DFT results

VB2O4 [Pccn] by r2SCAN+DMFT at 600 K, paramagnetic -> largest instantaneous local magnetic moment along one axis from DMFT 3.02 μB, maximum persistent local magnetic moment along one axis in the paramagnetic state (DMFT) 2.97 μB, Eg (DMFT, paramagnetic) 3.9 eV